Simulation summary

Within r2SCAN, quasi-harmonic to first order, at constant pressure, with the electrons' part, if any, Ca2ZrTiSi2O10 (space group P-1) is found to have a constant-pressure heat capacity Cp at 300 K computed with the r2SCAN functional of 283 J/(mol K). Within PBEsol+DMFT, RhPt (space group P4/nmm) is found to have a Sommerfeld coefficient of 8.880 mJ/(mol K²). LaMnO4 (space group I41/amd) was studied in r2SCAN+U, where its S_vib(50 K) equals 10.2 J/(mol K), its S_vib(100 K) equals 36.6 J/(mol K), its S_vib(200 K) equals 89.4 J/(mol K), its S_vib(298 K) equals 131.4 J/(mol K), its S_vib(600 K) equals 220.8 J/(mol K) and its S_vib(1000 K) equals 293.4 J/(mol K). Within DFT (r2SCAN), SrMg2 (space group Imma) is found to have a hull distance of 73 meV/atom, a crystal binding energy relative to isolated atoms of 1.78 eV atom⁻¹, a density of states at the Fermi level of 0.63 per eV per atom, a Sommerfeld constant without mass enhancement of 4.50 mJ/(mol K²) and a mass density of 2.28 g cm⁻³. doubly substituted Ni3Sn2 (Ni → Au at 1 of 12 Ni sites, Sn → Bi at 3 of 8 Sn sites) was studied in DFT (r2SCAN) (remark: it fails the test of stability), where its volume change vs. the unreacted elements equals -16.04 %, its ΔfH equals -0.0818 eV/atom and its energy with respect to the most stable combination of other phases equals 0.0844 eV/atom. doubly substituted Cu5Sn4 (Cu → Zn at 7 of 15 Cu sites, Sn → Al at 6 of 12 Sn sites) was studied in DFT (r2SCAN) (remark: it fails the test of stability), where its volume change vs. the unreacted elements equals 0.759 %, its ΔfH equals -0.0342 eV/atom and its energy with respect to the most stable combination of other phases equals 0.095 eV/atom. BaNi2(PO4)2 (space group R-3) was studied in r2SCAN+U, where its constant-volume heat capacity at 50 K equals 34 J/(mol K), its constant-volume heat capacity at 100 K equals 91 J/(mol K), its constant-volume heat capacity at 200 K equals 173 J/(mol K), its constant-volume heat capacity at 298 K equals 221 J/(mol K), its constant-volume heat capacity at 600 K equals 285 J/(mol K) and its constant-volume heat capacity at 1000 K equals 308 J/(mol K). AgBiTe2 (silver bismuth telluride) (space group R-3m) was studied in r2SCAN+rVV10, where its hull distance equals 13 meV/atom, its crystal binding energy relative to isolated atoms equals 2.87 eV atom⁻¹, its density of states at the Fermi level equals 0.04 per eV per atom, its Sommerfeld constant without mass enhancement equals 0.32 mJ/(mol K²), its mass density equals 8.18 g cm⁻³ and its formation energy E_f calculated with spin–orbit coupling (SOC) equals -0.138 eV atom⁻¹. In the lab, AgBiTe2 (phase not stated) shows a density of 8.14 g/cm³ (X-ray density). Within DFT (r2SCAN), CaF2 (calcium fluoride) (space group Fm-3m) (started as fluorite) is found to have a minimum optical phonon frequency ω_min at the Γ point (imaginary modes negative) of 272.8 1/cm, a directionally averaged linear coefficient of thermal expansion (CTE) at 300 K of 16.48 ppm/°C, a thermodynamic Grüneisen parameter γth at 300 K of 1.689, a heat capacity at 300 K under constant pressure of 66.63 J/(mol K) and a S(298.15 K) of 66.57 J/(mol K). As measured, it has a linear thermal expansion coefficient of 19.5 10⁻⁶/K (293 K), a Grüneisen parameter of 1.7 (fluorite), a heat capacity of 66.6 J/(mol K) and a standard entropy of 68.87 J/(mol K). antiperovskite La3InN (space group Pm-3m) was studied in r2SCAN+rVV10, where its hull distance equals 0.0 meV/atom, its crystal binding energy relative to isolated atoms equals 5.09 eV atom⁻¹, its density of states at the Fermi level equals 0.44 per eV per atom, its Sommerfeld constant without mass enhancement equals 5.20 mJ/(mol K²) and its mass density equals 6.76 g cm⁻³. When it is measured, the density is 6.821 g/cm³ (cubic, calculated from X-ray lattice parameter). Within PBEsol+DMFT, Ti2In (space group I4/mmm) is found to have a Sommerfeld coefficient of 7.611 mJ/(mol K²). Within DFT (r2SCAN), Ni2PdSi2 (space group P4/mbm) is found to have a hull distance of 71 meV/atom, a crystal binding energy relative to isolated atoms of 5.06 eV atom⁻¹, a density of states at the Fermi level of 0.14 per eV per atom, a Sommerfeld constant without mass enhancement of 1.65 mJ/(mol K²) and a mass density of 7.82 g cm⁻³.